At the r²SCAN level, tetragonal Y<sub>2</sub>ScRu<sub>5</sub>B<sub>2</sub> in P4/mbm shows an ε<sub>1</sub> at 633 nm of -3.2 and an imaginary permittivity ε″ at 633 nm of 12. At the r²SCAN level, CaPd5Ge2 in Immm shows an ε<sub>1</sub> at 633 nm of -4.7 and an imaginary permittivity ε″ at 633 nm of 18.